{"compound": "orthorhombic NaO (disodium peroxide)", "space_group": "Cmce", "system": "(110) slab, 4.3 Å film", "method": "DFT (PBEsol)", "E_vac − E_CBM [eV]": 1.26}
{"compound": "monoclinic Cu2SiS3(010) on a cubic Cu2O(110) substrate", "method": "r2SCAN+rVV10", "W_sep [J m-2]": 0.807, "shortest film–substrate distance [Å]": 2.18, "interfacial dipole [eV]": 0.222}
{"compound": "monoclinic ZrO2", "space_group": "P21/c", "system": "Al on Zr's site next to La on Zr's site", "method": "HSE06 hybrid DFT", "remark": "the host may rearrange around Al_Zr–La_Zr(0)", "metastable (0/-1) acceptor level above the valence band [eV]": 1.81, "metastable (0/-1) acceptor level below the conduction band [eV]": 3.40}
{"compound": "rhombohedral Ba4TiRu3O12", "space_group": "R-3m", "system": "at 5 GPa", "method": "r2SCAN meta-GGA", "largest local spin magnetic moment μ_spin [Bohr magnetons]": 1.115}
{"compound": "tetragonal Ba4AcIn2SnO10", "space_group": "P4/mmm", "method": "DFT (PBEsol)", "bulk modulus B [GPa]": 97}
{"compound": "Hg2Co3O8", "space_group": "P-1", "method": "r2SCAN+U", "effective DOS Nv (T = 300 K) [per cm³]": 1.4e+20, "VB1–VB2 splitting in the spin channel of the VBM [eV]": 0.24, "energy separation between the spin-up and spin-down valence-band maxima [eV]": 0.08}
{"compound": "rhombohedral Ta2WB6", "space_group": "R-3m", "method": "rMS-RPBEl", "DOS within ~0.2 eV of EF [states/eV per atom]": 0.375}
{"compound": "monoclinic KFe3(HPO4)2(H2PO4)F2", "space_group": "C2/c", "method": "r2SCAN+U", "antiferromagnetic-to-paramagnetic transition temperature [K]": 15, "T_ord (mean field) [K]": 31, "Weiss temperature θW [K]": -8.6, "energy width of the spin-wave spectrum [meV]": 6.3, "largest spin-wave velocity [km s⁻¹]": 1.1, "lowest magnon velocity [km s⁻¹]": 0.67}